Calculated properties

Sr-Ca-Sn compound Sr$_{2}$CaSn$_{5}$ (No. 63); r2SCAN meta-GGA (remark: metallic, and in good metals electrons carry most of the heat); bulk over shear modulus: 1.81; longitudinal sound speed: 3.42 km/s; transverse sound speed: 1.93 km/s; mean sound speed: 2.14 km/s; Debye temperature: 204 K; minimum lattice thermal conductivity: 0.41 W/(m K)
strontium gallium tin silicide (Sr$_{3}$Ga$_{2}$SnSi) (No. 44); r2SCAN meta-GGA (remark: metallic, and in good metals electrons carry most of the heat); bulk over shear modulus: 1.35; longitudinal sound speed: 4.38 km/s; transverse sound speed: 2.67 km/s; mean sound speed: 2.95 km/s; Debye temperature: 286 K; minimum lattice thermal conductivity: 0.57 W/(m K)
Y-Ag-Ga compound YAg$_{2}$Ga (No. 194); r2SCAN meta-GGA (remark: metallic, and in good metals electrons carry most of the heat); bulk over shear modulus: 2.91; longitudinal sound speed: 4.10 km/s; transverse sound speed: 1.99 km/s; mean sound speed: 2.23 km/s; Debye temperature: 244 K; minimum lattice thermal conductivity: 0.60 W/(m K)
neodymium rhenium oxide (Nd$_{3}$ReO$_{7}$) (No. 63); r2SCAN meta-GGA; bulk over shear modulus: 1.99; longitudinal sound speed: 5.54 km/s; transverse sound speed: 3.04 km/s; mean sound speed: 3.39 km/s; Debye temperature: 418 K; minimum lattice thermal conductivity: 1.1 W/(m K)
Sc-Hf-Ir compound Sc$_{3}$HfIr$_{2}$ (No. 26); r2SCAN meta-GGA (remark: metallic, and in good metals electrons carry most of the heat); bulk over shear modulus: 4.25; longitudinal sound speed: 3.79 km/s; transverse sound speed: 1.60 km/s; mean sound speed: 1.81 km/s; Debye temperature: 199 K; minimum lattice thermal conductivity: 0.53 W/(m K)
Y-Au-Zn compound YAuZn$_{11}$ (No. 12); r2SCAN meta-GGA (remark: metallic, and in good metals electrons carry most of the heat); bulk over shear modulus: 1.89; longitudinal sound speed: 4.53 km/s; transverse sound speed: 2.52 km/s; mean sound speed: 2.81 km/s; Debye temperature: 336 K; minimum lattice thermal conductivity: 0.86 W/(m K)
claudetite II (As$_{2}$O$_{3}$); r²SCAN+rVV10; bulk over shear modulus: 1.51; longitudinal sound speed: 3.11 km/s; transverse sound speed: 1.84 km/s; mean sound speed: 2.04 km/s; Debye temperature: 241 K; minimum lattice thermal conductivity: 0.60 W/(m K); vs experiment: As2O3 (phase not stated): Debye temperature 140 K (calorimetric)
MgCr2F12 (P-1); r²SCAN+U+rVV10; bulk over shear modulus: 1.35; longitudinal sound speed: 3.95 km/s; transverse sound speed: 2.41 km/s; mean sound speed: 2.66 km/s; Debye temperature: 349 K; minimum lattice thermal conductivity: 0.94 W/(m K)
chalcopyrite MgGeSb$_{2}$; r²SCAN+rVV10; bulk over shear modulus: 2.27; longitudinal sound speed: 4.02 km/s; transverse sound speed: 2.12 km/s; mean sound speed: 2.37 km/s; Debye temperature: 224 K; minimum lattice thermal conductivity: 0.47 W/(m K)
Ag8InGa2 (C2/m); r2SCAN meta-GGA (remark: metallic, and in good metals electrons carry most of the heat); bulk over shear modulus: 4.26; longitudinal sound speed: 3.58 km/s; transverse sound speed: 1.51 km/s; mean sound speed: 1.71 km/s; Debye temperature: 197 K; minimum lattice thermal conductivity: 0.55 W/(m K)
thallium barium chromium oxide (Tl$_{2}$BaCr$_{2}$O$_{8}$) (No. 166); r2SCAN meta-GGA; bulk over shear modulus: 3.84; longitudinal sound speed: 3.09 km/s; transverse sound speed: 1.36 km/s; mean sound speed: 1.53 km/s; Debye temperature: 180 K; minimum lattice thermal conductivity: 0.50 W/(m K)
CaZnSbF (No. 129); r2SCAN meta-GGA; bulk over shear modulus: 2.69; longitudinal sound speed: 4.05 km/s; transverse sound speed: 2.02 km/s; mean sound speed: 2.26 km/s; Debye temperature: 249 K; minimum lattice thermal conductivity: 0.61 W/(m K)
copper nickel sulfide (CuNi$_{5}$S$_{8}$) (No. 216); r2SCAN meta-GGA (remark: metallic, and in good metals electrons carry most of the heat); bulk over shear modulus: 2.48; longitudinal sound speed: 5.82 km/s; transverse sound speed: 2.98 km/s; mean sound speed: 3.34 km/s; Debye temperature: 400 K; minimum lattice thermal conductivity: 1.1 W/(m K)
strontium copper bismuth arsenide (Sr$_{2}$Cu$_{4}$BiAs$_{3}$) (No. 115); r2SCAN meta-GGA (remark: metallic, and in good metals electrons carry most of the heat); bulk over shear modulus: 2.89; longitudinal sound speed: 3.94 km/s; transverse sound speed: 1.92 km/s; mean sound speed: 2.15 km/s; Debye temperature: 236 K; minimum lattice thermal conductivity: 0.59 W/(m K)
LiV2O5 (Pmn21); r²SCAN+U; bulk over shear modulus: 2.03; longitudinal sound speed: 5.56 km/s; transverse sound speed: 3.03 km/s; mean sound speed: 3.38 km/s; Debye temperature: 442 K; minimum lattice thermal conductivity: 1.2 W/(m K)
Na$_{3}$Al(PO$_{4}$)$_{2}$ (No. 12); r2SCAN meta-GGA; bulk over shear modulus: 1.83; longitudinal sound speed: 7.24 km/s; transverse sound speed: 4.07 km/s; mean sound speed: 4.53 km/s; Debye temperature: 611 K; minimum lattice thermal conductivity: 1.8 W/(m K)
yttrium aluminum oxide (YAl$_{3}$O$_{6}$) (No. 15); r2SCAN meta-GGA; bulk over shear modulus: 1.90; longitudinal sound speed: 8.38 km/s; transverse sound speed: 4.66 km/s; mean sound speed: 5.19 km/s; Debye temperature: 702 K; minimum lattice thermal conductivity: 2.0 W/(m K)
cerium iridium antimonide (CeIrSb) (No. 62); r2SCAN meta-GGA (remark: metallic, and in good metals electrons carry most of the heat); bulk over shear modulus: 2.43; longitudinal sound speed: 3.97 km/s; transverse sound speed: 2.05 km/s; mean sound speed: 2.29 km/s; Debye temperature: 242 K; minimum lattice thermal conductivity: 0.56 W/(m K)
AgGaP$_{2}$S$_{6}$ (No. 5); r²SCAN+rVV10; bulk over shear modulus: 1.87; longitudinal sound speed: 4.14 km/s; transverse sound speed: 2.31 km/s; mean sound speed: 2.58 km/s; Debye temperature: 280 K; minimum lattice thermal conductivity: 0.65 W/(m K)
scandium selenide (Sc$_{3}$Se$_{2}$) (No. 62); r2SCAN meta-GGA (remark: metallic, and in good metals electrons carry most of the heat); bulk over shear modulus: 1.52; longitudinal sound speed: 5.87 km/s; transverse sound speed: 3.48 km/s; mean sound speed: 3.85 km/s; Debye temperature: 422 K; minimum lattice thermal conductivity: 0.97 W/(m K)
strontium gallium nitride (Sr$_{8}$Ga$_{3}$N$_{8}$) (No. 12); r2SCAN meta-GGA (remark: metallic, and in good metals electrons carry most of the heat); bulk over shear modulus: 1.68; longitudinal sound speed: 4.83 km/s; transverse sound speed: 2.78 km/s; mean sound speed: 3.09 km/s; Debye temperature: 342 K; minimum lattice thermal conductivity: 0.80 W/(m K)
calcium lanthanum telluride (Ca$_{3}$LaTe$_{4}$) (No. 65); r²SCAN+rVV10 (remark: metallic, and in good metals electrons carry most of the heat); bulk over shear modulus: 1.67; longitudinal sound speed: 4.09 km/s; transverse sound speed: 2.36 km/s; mean sound speed: 2.62 km/s; Debye temperature: 245 K; minimum lattice thermal conductivity: 0.48 W/(m K)
thorium chromium germanide (ThCr$_{2}$Ge$_{2}$) (No. 139); r2SCAN meta-GGA (remark: metallic, and in good metals electrons carry most of the heat); bulk over shear modulus: 1.73; longitudinal sound speed: 4.76 km/s; transverse sound speed: 2.72 km/s; mean sound speed: 3.02 km/s; Debye temperature: 337 K; minimum lattice thermal conductivity: 0.80 W/(m K)
strontium bismuth oxide (SrBi$_{5}$O$_{9}$) (No. 1); r²SCAN+rVV10; bulk over shear modulus: 2.46; longitudinal sound speed: 3.20 km/s; transverse sound speed: 1.64 km/s; mean sound speed: 1.84 km/s; Debye temperature: 213 K; minimum lattice thermal conductivity: 0.54 W/(m K)
FeTe$_{3}$O$_{7}$Cl (No. 14); r²SCAN+U+rVV10; bulk over shear modulus: 1.77; longitudinal sound speed: 3.77 km/s; transverse sound speed: 2.14 km/s; mean sound speed: 2.38 km/s; Debye temperature: 278 K; minimum lattice thermal conductivity: 0.69 W/(m K)
NbFe2Pt9 (P4/mmm); r2SCAN meta-GGA (remark: metallic, and in good metals electrons carry most of the heat); bulk over shear modulus: 2.49; longitudinal sound speed: 4.63 km/s; transverse sound speed: 2.37 km/s; mean sound speed: 2.65 km/s; Debye temperature: 320 K; minimum lattice thermal conductivity: 0.86 W/(m K)
SnSb4Se7 (P-3m1); r²SCAN+rVV10; bulk over shear modulus: 1.61; longitudinal sound speed: 3.39 km/s; transverse sound speed: 1.97 km/s; mean sound speed: 2.19 km/s; Debye temperature: 217 K; minimum lattice thermal conductivity: 0.45 W/(m K)
yttrium aluminum germanide (Y$_{2}$AlGe$_{2}$) (No. 127); r2SCAN meta-GGA (remark: metallic, and in good metals electrons carry most of the heat); bulk over shear modulus: 1.60; longitudinal sound speed: 5.21 km/s; transverse sound speed: 3.04 km/s; mean sound speed: 3.37 km/s; Debye temperature: 364 K; minimum lattice thermal conductivity: 0.82 W/(m K)
La-Ni-Pt-Sn compound La$_{3}$Ni$_{2}$PtSn$_{3}$ (No. 189); r2SCAN meta-GGA (remark: metallic, and in good metals electrons carry most of the heat); bulk over shear modulus: 1.95; longitudinal sound speed: 4.16 km/s; transverse sound speed: 2.30 km/s; mean sound speed: 2.56 km/s; Debye temperature: 269 K; minimum lattice thermal conductivity: 0.61 W/(m K)
Ca-Mg-Ag compound CaMg$_{4}$Ag$_{2}$ (No. 136); r2SCAN meta-GGA (remark: metallic, and in good metals electrons carry most of the heat); bulk over shear modulus: 2.27; longitudinal sound speed: 4.46 km/s; transverse sound speed: 2.35 km/s; mean sound speed: 2.63 km/s; Debye temperature: 276 K; minimum lattice thermal conductivity: 0.64 W/(m K)
perovskite CaZrS3 (Pnma); r2SCAN meta-GGA; bulk over shear modulus: 1.83; longitudinal sound speed: 6.17 km/s; transverse sound speed: 3.47 km/s; mean sound speed: 3.86 km/s; Debye temperature: 408 K; minimum lattice thermal conductivity: 0.92 W/(m K)
hafnium manganese carbide (HfMnC) (No. 189); r2SCAN meta-GGA (remark: metallic, and in good metals electrons carry most of the heat); bulk over shear modulus: 1.52; longitudinal sound speed: 6.45 km/s; transverse sound speed: 3.82 km/s; mean sound speed: 4.23 km/s; Debye temperature: 565 K; minimum lattice thermal conductivity: 1.6 W/(m K)